Simulation summary

Task: estimate the r2SCAN+rVV10 result for PaLiSb2S6 (space group R3, No. 146).
Answer: mean Bader basin volume V_Bader of Li 3.8 Å³, mean Bader basin volume V_Bader of Pa 18.9 Å³, mean Bader basin volume V_Bader of Sb 22.4 Å³ and mean Bader basin volume V_Bader of S 30.7 Å³

Task: estimate the DFT (r2SCAN) result for Al3Rh2V (space group P4/mmm, No. 123).
Answer: Vzz(V) 4.48 ×10²¹ V/m², asymmetry parameter of the electric field gradient at V 0.00, absolute value of eQV_zz/h at the vanadium nucleus 5.63 MHz, highest-frequency V NQR line 1.21 MHz, Vzz(Rh) 0.25 ×10²¹ V/m² and asymmetry parameter of the electric field gradient at Rh 0.00

Task: estimate the DFT (r2SCAN) result for Na2AgTlF6 (space group R3).
Answer: electron effective mass m* 0.62 m_e

Task: estimate the DFT (r2SCAN) result for La2Y3Ru2 (space group C2/m).
Answer: stiffness matrix element C46 0.4 GPa

Q: What does r2SCAN+SOC give for the neutral B interstitial in Sn3Rh4Sb (space group Pm, No. 6) (calculated in a cell of 32 atoms)?
A: The DOS within ~0.4 eV of EF is 0.319 states/eV per atom.

Task: estimate the DFT (r2SCAN) result for Pt3Ni2Ta3 (space group Immm, No. 71).
Answer: V/N 14.8 Å^3/atom

Q: What does DFT (r2SCAN) give for RuCoP (space group P4/nmm, No. 129)?
A: The ħω_p is 2.52 eV, the root mean square (RMS) electron velocity on the Fermi surface is 3.09 ×10⁵ m/s, the interconnect figure of merit ρλ is 28.8 ×10⁻¹⁶ Ω m², the lowest Drude plasma frequency is 2.44 eV, the max. plasma freq. is 2.67 eV and the resistivity scaling figure of merit ρλ for the best axis is 26.8 ×10⁻¹⁶ Ω m².

Task: estimate the HSE06+BSE result for 1:2 ordered perovskite Ta2CaBa3O9 (+1.5% shear deformation between [1-100] and [11-20]).
Answer: binding energy of the lowest zero-momentum exciton 0.649 eV and n_BSE(589 nm) 2.186